DFT results

AuLaS<sub>2</sub> [C2/m] was studied in DFT-PBEsol, where its lowest optical-branch frequency at the BZ center (negative for an imaginary mode) equals 50.66 cm⁻¹, its mean electronic dielectric constant ε<sub>∞</sub> equals 6.926 and its polarization-averaged long-wavelength refractive index equals 2.632.
Within PET-MAD-S 1.6 (machine-learned potential), K2O [Pnma] is found to have a lowest optical-branch frequency at the BZ center (negative for an imaginary mode) of 68.34 cm⁻¹, a mean phonon thermal conductivity κ<sub>ph</sub> at a temperature of 300 K of 1.141 W/(m K) and an average lattice thermal conductivity of the isotopically pure crystal at room temperature of 1.141 W/(m K).
Within DFT (r2SCAN), Ca<sub>2</sub>Cu<sub>2</sub>GeSi [P-6m2] is found to have a lowest optical-branch frequency at the BZ center (negative for an imaginary mode) of 79.96 cm⁻¹.
Within DFT-PBEsol, InGa4P2As3 [R3m] (-1.2% biaxial strain in the (0001) plane) is found to have a lowest optical-branch frequency at the BZ center (negative for an imaginary mode) of 40.67 cm⁻¹.